r2SCAN shifted to the HSE06 gap run on BrCs3Mo2O7 (space group P6_3/mmc) finished: lowest photon energy with direct absorption coefficient α_dir ≥ 1 μm⁻¹ = 4.26 eV, calculated onset energy in excess of the band gap E_g = 0.08 eV, lowest photon energy with direct absorption coefficient α_dir ≥ 10 μm⁻¹ = 5.44 eV, direct absorption coefficient at 589 nm = 0.00 per μm, ideal PCE at 0.5 μm absorber thickness (direct transitions only) = 0.0 %
r2SCAN+rVV10 shifted to the HSE06 gap run on C13H14O6 (space group P-1) finished: lowest photon energy with direct absorption coefficient α_dir ≥ 1 μm⁻¹ = 4.43 eV, calculated onset energy in excess of the band gap E_g = 0.04 eV, lowest photon energy with direct absorption coefficient α_dir ≥ 10 μm⁻¹ = 4.59 eV, direct absorption coefficient at 589 nm = 0.00 per μm, ideal PCE at 0.5 μm absorber thickness (direct transitions only) = 0.0 %
r2SCAN+rVV10 shifted to the HSE06 gap run on C11H13Br2N3Ni (space group P-1) finished: lowest photon energy with direct absorption coefficient α_dir ≥ 1 μm⁻¹ = 4.30 eV, calculated onset energy in excess of the band gap E_g = 0.57 eV, lowest photon energy with direct absorption coefficient α_dir ≥ 10 μm⁻¹ = 4.44 eV, direct absorption coefficient at 589 nm = 0.00 per μm, ideal PCE at 0.5 μm absorber thickness (direct transitions only) = 0.2 %
r2SCAN+rVV10 shifted to the HSE06 gap run on AlCl4LiO6S3 (space group Pnma) finished: lowest photon energy with direct absorption coefficient α_dir ≥ 1 μm⁻¹ = 4.11 eV, calculated onset energy in excess of the band gap E_g = 0.02 eV, lowest photon energy with direct absorption coefficient α_dir ≥ 10 μm⁻¹ = 4.19 eV, direct absorption coefficient at 589 nm = 0.00 per μm, ideal PCE at 0.5 μm absorber thickness (direct transitions only) = 0.0 %